Simulation summary

Sc₃Zn₂Al (P3̄m1)
functional: PET-MAD-S 1.6 (machine-learned potential)
lowest optical phonon at the zone centre (negative if imaginary): 90.95 cm⁻¹

Zr2Ir (I4/mcm)
functional: DFT (PBEsol)
lowest optical phonon at the zone centre (negative if imaginary): 73.32 cm⁻¹

La₂Ru₃Pt (R3̄m)
functional: r2SCAN meta-GGA
lowest optical phonon at the zone centre (negative if imaginary): 76.05 cm⁻¹

3R-CuAlO₂, -2% axial strain in the [0001] direction
functional: r2SCAN meta-GGA
lowest optical phonon at the zone centre (negative if imaginary): 153.2 cm⁻¹
mean lattice thermal conductivity at 300 K: 65.92 W/(m K)
lattice thermal conductivity across the c axis at 300 K: 58.86 W/(m K)
lattice thermal conductivity along the c axis at 300 K: 80.05 W/(m K)
mean lattice thermal conductivity at 300 K with a single isotope of each element: 67.07 W/(m K)
experimental value: unstrained CuAlO2 (delafossite, R-3m): thermal conductivity = 3.5 W/(m K) (298 K, bulk material), thermal conductivity = 3.5 W/(m K) (298 K)

In3GaAs4 (P3m1)
functional: r2SCAN meta-GGA
lowest optical phonon at the zone centre (negative if imaginary): 37.70 cm⁻¹
mean lattice thermal conductivity at 300 K: 16.09 W/(m K)
lattice thermal conductivity across the c axis at 300 K: 16.45 W/(m K)
lattice thermal conductivity along the c axis at 300 K: 15.38 W/(m K)
mean lattice thermal conductivity at 300 K with a single isotope of each element: 16.16 W/(m K)
experimental value: Ga0.25In0.75As (alloy, F-43m): thermal conductivity = 0.08 W/(cm K) (polycrystal, 300 K)

ZnSiAs₂ (R3m)
functional: DFT (PBEsol)
lowest optical phonon at the zone centre (negative if imaginary): 61.30 cm⁻¹

C15 LaNi2 (Fd-3m)
functional: HSE06 hybrid DFT
lowest optical phonon at the zone centre (negative if imaginary): 88.90 cm⁻¹

BaSrCa₂As₂O (I4mm)
functional: HSE06 hybrid DFT
lowest optical phonon at the zone centre (negative if imaginary): 75.95 cm⁻¹

LaRuZnB₂ (I4̄m2)
functional: PET-OMat-S (machine-learned potential)
lowest optical phonon at the zone centre (negative if imaginary): 91.73 cm⁻¹

Ga2Al5P4Sb3 (R3m), +4.5% biaxial strain in the (11-20) plane, other dimensions held
functional: SevenNet-l3i5 (machine-learned potential)
lowest optical phonon at the zone centre (negative if imaginary): 33.55 cm⁻¹

CoPt₂Al₄ (R3̄m), +1.2% isotropic strain within the (0001) plane
functional: r2SCAN meta-GGA
lowest optical phonon at the zone centre (negative if imaginary): 80.51 cm⁻¹

TaNi₆Cd (P4/mmm)
functional: HSE06 hybrid DFT
lowest optical phonon at the zone centre (negative if imaginary): 105.6 cm⁻¹

Ag2ZnPbTe4 (I-42m)
functional: DFT (PBEsol)
lowest optical phonon at the zone centre (negative if imaginary): 32.31 cm⁻¹

RuNi₂Ag (R3̄m)
functional: DFT (PBEsol)
lowest optical phonon at the zone centre (negative if imaginary): 70.69 cm⁻¹

ordered In₀.₂₅Al₀.₇₅P₀.₅Sb₀.₅ (P3m1)
functional: DFT (PBEsol)
lowest optical phonon at the zone centre (negative if imaginary): 40.02 cm⁻¹

Sc₃In₂GaN₆ (P3m1), under +3.38% shear between [11̄00] and [0001]
functional: r2SCAN meta-GGA
lowest optical phonon at the zone centre (negative if imaginary): 57.00 cm⁻¹
mean electronic relative permittivity: 6.264
long-wavelength refractive index (mean over directions): 2.503